Task: estimate the r2SCAN result for V2NiPd8 (space group C2/m).
Answer: ρ × λ (worst axis) 18.1 ×10⁻¹⁶ Ω m² and transport spin polarization -27 %

Task: estimate the r2SCAN result for CaLa4Ir2 (space group Ima2).
Answer: ρ × λ (worst axis) 40.7 ×10⁻¹⁶ Ω m²

Q: What does r2SCAN give for the Ta-V-Sn compound Ta3V3Sn2 (space group R32, #155)?
A: The ρ × λ (worst axis) is 24.5 ×10⁻¹⁶ Ω m².

Task: estimate the r2SCAN result for YMgAl3 (space group Cmcm).
Answer: ρ × λ (worst axis) 70.1 ×10⁻¹⁶ Ω m²

Task: estimate the r2SCAN result for the Fe-Ni-Rh compound Fe4NiRh5 (space group P4/mmm, #123).
Answer: ρ × λ (worst axis) 23.6 ×10⁻¹⁶ Ω m² and transport spin polarization 70 %

Q: What does r2SCAN give for zirconium nickel antimonide (ZrNiSb) (space group P-6m2, #187)?
A: The ρ × λ (worst axis) is 15.3 ×10⁻¹⁶ Ω m².

Q: What does r2SCAN give for La2IrGa2 (space group C2/m)?
A: The ρ × λ (worst axis) is 22.9 ×10⁻¹⁶ Ω m².

Task: estimate the r2SCAN result for Zr2RhIr3Si4 (space group P-4m2).
Answer: ρ × λ (worst axis) 27.8 ×10⁻¹⁶ Ω m²

Q: What does r2SCAN+rVV10 give for silver tin antimonide (AgSn2Sb2) (space group C2/m, #12)?
A: The ρ × λ (worst axis) is 21.9 ×10⁻¹⁶ Ω m².

Task: estimate the r2SCAN result for the La-Ru-In compound La5Ru2In (space group I4/mcm, #140).
Answer: ρ × λ (worst axis) 36.4 ×10⁻¹⁶ Ω m²

Q: What does r2SCAN give for the Hf-Sn compound HfSn2 (space group Cmcm, #63)?
A: The ρ × λ (worst axis) is 47.8 ×10⁻¹⁶ Ω m².

Task: estimate the r2SCAN result for the Ti-V-Cr compound TiV2Cr2 (space group Cmcm, #63).
Answer: ρ × λ (worst axis) 28.2 ×10⁻¹⁶ Ω m²

Task: estimate the r2SCAN result for Ca2Zn6Ga (space group P-3m1).
Answer: ρ × λ (worst axis) 15.6 ×10⁻¹⁶ Ω m²

Q: What does r2SCAN give for Ag5TeO6 (space group C2/m)?
A: The ρ × λ (worst axis) is 443 ×10⁻¹⁶ Ω m².

Q: What does r2SCAN give for the Ag-Zn compound Ag3Zn (space group P4/mmm, #123)?
A: The ρ × λ (worst axis) is 9.26 ×10⁻¹⁶ Ω m².

Task: estimate the r2SCAN result for the Y-Sc-Ag compound Y5ScAg6 (space group Cmmm, #65).
Answer: ρ × λ (worst axis) 14.9 ×10⁻¹⁶ Ω m²

Q: What does r2SCAN+rVV10 give for La6As5Te (space group C2/m)?
A: The ρ × λ (worst axis) is 46.5 ×10⁻¹⁶ Ω m².

Task: estimate the r2SCAN result for magnesium hafnium niobium nitride (Mg3Hf2NbN6) (space group C2/m, #12).
Answer: ρ × λ (worst axis) 48.8 ×10⁻¹⁶ Ω m²

Task: estimate the r2SCAN result for the Ba-Pt-Zn-In compound BaPt2ZnIn (space group I-4m2, #119).
Answer: ρ × λ (worst axis) 16.8 ×10⁻¹⁶ Ω m²

Task: estimate the r2SCAN result for zirconium vanadium germanide (Zr2VGe2) (space group P4/mbm, #127).
Answer: ρ × λ (worst axis) 36.3 ×10⁻¹⁶ Ω m²

Task: estimate the r2SCAN result for BaCo6As4 (space group I4/mmm).
Answer: ρ × λ (worst axis) 38.3 ×10⁻¹⁶ Ω m²

Task: estimate the r2SCAN result for magnesium nickel rhodium carbide (MgNi2RhC) (space group P4/mmm, #123).
Answer: ρ × λ (worst axis) 15.5 ×10⁻¹⁶ Ω m²

Task: estimate the r2SCAN+rVV10 result for AuGeTe3 (space group C2/m, #12).
Answer: ρ × λ (worst axis) 153 ×10⁻¹⁶ Ω m²

Task: estimate the r2SCAN result for lanthanum magnesium palladium silicide (LaMgPd2Si2) (space group P-3m1, #164).
Answer: ρ × λ (worst axis) 17.7 ×10⁻¹⁶ Ω m²

Task: estimate the r2SCAN result for the Hf-Ru-Al compound Hf5Ru4Al (space group P4/mmm, #123).
Answer: ρ × λ (worst axis) 24.8 ×10⁻¹⁶ Ω m²

Q: What does r2SCAN give for La2Ni9Si (space group Cmmm)?
A: The ρ × λ (worst axis) is 20.6 ×10⁻¹⁶ Ω m² and the transport spin polarization is 12 %.

Q: What does r2SCAN give for scandium vanadium copper carbide (Sc2V4Cu3C3) (space group C2/c, #15)?
A: The ρ × λ (worst axis) is 20.0 ×10⁻¹⁶ Ω m².

Task: estimate the r2SCAN result for NbTiCAs (space group P-6m2, #187).
Answer: ρ × λ (worst axis) 43.8 ×10⁻¹⁶ Ω m²

Task: estimate the r2SCAN result for the La-Pd-Pt-Ga compound LaPdPtGa (space group P-6m2, #187).
Answer: ρ × λ (worst axis) 22.8 ×10⁻¹⁶ Ω m²

Q: What does r2SCAN give for Ba8RhAu2Sb (space group P2/m)?
A: The ρ × λ (worst axis) is 110 ×10⁻¹⁶ Ω m².

Task: estimate the r2SCAN result for chromium iridium boride (Cr2Ir3B5) (space group Imm2, #44).
Answer: ρ × λ (worst axis) 39.5 ×10⁻¹⁶ Ω m²

Task: estimate the r2SCAN result for calcium scandium arsenide (CaScAs) (space group P4/nmm, #129).
Answer: ρ × λ (worst axis) 123 ×10⁻¹⁶ Ω m²